[r2SCAN] DyZnPO (space group R-3m), (0001) surface, ending in Zn over P (remark: 4f levels left out): calculated surface gap = 1.52 eV
[RPA@r²SCAN] WCo2Ni (space group P4/mmm): heat of formation = 0.08 eV per atom
[r2SCAN] Lu3Rh9Sn3Si2 (space group P-62m): DOS at the Fermi level = 0.19 per eV per atom
[HSE06] CuInTeS (space group Cc): formation energy referenced to the I-42d phases of CuInS2 and CuInTe2 = 27.07 meV atom⁻¹
[r²SCAN+U and HSE06] Sr3LaMnCrO8 (space group Amm2) (remark: signs depend on the cell's orientation): piezoelectric polarisation per unit strain, e15 = 0.21 C/m2, piezoelectric polarisation per unit strain, e24 = 0.18 C/m2, piezoelectric polarisation per unit strain, e31 = 0.08 C/m2, piezoelectric polarisation per unit strain, e32 = 0.01 C/m2, piezoelectric polarisation per unit strain, e33 = -0.38 C/m2
[SevenNet-l3i5 (machine-learned potential)] Sc2TiPt3 (space group Immm): frequency of the lowest Γ-point optical mode (negative values denote imaginary frequencies) = 36.91 1/cm
[HSE06] bixbyite Sc2O3, (Si(Sc) + V(Sc)) complex: binding energy for (Si(Sc)–V(Sc))^{2-} formed from Si(Sc)^{+} + V(Sc)^{3-} (> 0 is attractive) = 1.03 eV, binding energy for (Si(Sc)–V(Sc))^{4-} formed from Si(Sc)^{-} + V(Sc)^{3-} (> 0 is attractive) = -0.09 eV
[r²SCAN+U] CuFeSc2O6 (space group Ibca): heat of formation = -2.51 eV per atom
[HSE06] LiYNi2Ge2 (space group P-3m1): calculated bandgap = 0.00 eV
[r2SCAN] TiCo2Ni6 (space group C2/m): plasma frequency = 3.50 eV, root mean square (RMS) electron velocity on the Fermi surface = 2.27 ×10⁵ m/s, ρ_0 × λ = 11.5 ×10⁻¹⁶ Ω m², plasma frequency along the direction where it is lowest = 3.08 eV, Drude plasma energy (maximum over directions) = 3.70 eV, ρ × λ (best axis) = 9.54 ×10⁻¹⁶ Ω m²
[LDA] CH3Cl (space group P21/c): calculated direct gap E_g,dir = 5.008 eV
[PBEsol] Hf3Fe (space group Cmcm): volume per atom = 18.5 Å³/atom